First-principles data

When BiCuTeSe (R3m) (temperature: 300, bands: hse06) is calculated with Boltzmann transport with scattering in proportion to the density of states (r²SCAN's bands fitted to HSE06's, with spin-orbit coupling), the Seebeck coefficient without doping at 300 K, with scattering in proportion to the density of states is -151 μV/K.